Simulation summary

compound  symmetry  theory  remark  result
FeCo3  P4/mmm  MACE-MPA-0 (machine-learned potential)  doubtful: it relaxed to a cell whose proportions differ from the given one's by over 8%  cell volume V (4 atoms) 45.49 Å³
Ti4Ga3Hg  I4/mmm  GGA-PBEsol  -  cell volume V (Z = 2) 253.1 Å³; volume per atom 15.82 Å³
Ac2Hf2O7  Fd-3m  r²SCAN  -  cell volume V 1319 Å³; number of atoms in the cell 88
ZnGa2SiO6  Aem2  r²SCAN  -  cell volume V 803.2 Å³; number of atoms in the cell 80
magnesium thioaluminate (MgAl2S4)  I-4  HSE  -  cell volume V (14 atoms) 313.3 Å³
Sb8Te3Se2S7  Pm  PBE+D3(BJ)  -  cell volume V 521.5 Å³; number of atoms in the cell 20
K4SnS4  P-43m  PW91  -  cell volume V 283.0 Å³; number of atoms in the cell 9; volume per atom 31.44 Å³
Zn5S4Te  I-4  r2SCAN+D3(BJ)  -  cell volume V (20 atoms) 416.1 Å³
YPtAuCd  F-43m  r2SCAN+rVV10  -  cell volume V 314.6 Å³; number of formula units Z 4
Al2SbP  R-3m  RPBE  -  cell volume V (hexagonal axes, 12 atoms) 243.7 Å³; volume per atom 20.31 Å³
Y3Rh2Ge  Pnma  r²SCAN  -  cell volume V (24 atoms) 532.6 Å³
CsAgFeF6  C2/c  r²SCAN  -  cell volume V (36 atoms) 615.2 Å³